DFT results

crystal & symmetry & theory & remark & result \\
\hline
Ta10ZrV & C2/m & HISS & - & volume of the unit cell 435.5 Å³; number of atoms in the cell 24 \\
CdZn4SSe4 & R3m & r²SCAN & - & unit cell volume (hexagonal axes) 696.1 Å³; number of formula units Z 3; volume per atom 23.20 Å³ \\
BaSnO$_{3}$ & #62 & rigid-ion Morse (force field) & doubtful: it relaxed to a cell whose proportions differ from the given one's by over 8% & cell volume 362.2 Å³; number of formula units Z 4 \\
δ′-NbN & #194 & PBEsol & - & cell volume V (4 atoms) 42.51 Å³ \\
RhAlCu$_{2}$ & #25 & SevenNet-0 (machine-learned potential) & - & unit cell volume (Z = 2) 107.0 Å³ \\
K$_{2}$CN$_{2}$ & #12 & PBEsol & - & unit cell volume 176.6 Å³; number of formula units Z 2; volume per atom 17.66 Å³ \\
rock salt ScN & - & LDA & - & unit cell volume (8 atoms) 86.52 Å³ \\
Ag$_{8}$In$_{3}$Sn & #160 & PET-OMat-S (machine-learned potential) & - & unit cell volume (hexagonal axes) 749.6 Å³; number of formula units Z 3 \\
CdZn7S8 & P3m1 & PBEsol & - & unit cell volume 317.6 Å³; number of formula units Z 1 \\
RhIn$_{2}$ & #225 & WC & - & volume of the conventional unit cell 249.3 Å³; number of formula units Z 4; volume per atom 20.78 Å³ \\
NaPF4 & Cmcm & PBE+D3(BJ) & - & cell volume 365.7 Å³; number of atoms in the cell 24 \\
ZrHfGe$_{2}$Si$_{2}$ & #5 & PET-OMat-S (machine-learned potential) & - & unit cell volume 207.9 Å³; number of formula units Z 2; volume per atom 17.32 Å³ \\